First-principles data

We ran DFT (r2SCAN) on hexagonal TaKSe<sub>3</sub> [P6<sub>3</sub>mc, #186] and found that its volume of the conventional unit cell is 287.2 Å³, its number of atoms in the cell is 10 and its volume per atom is 28.72 Å³.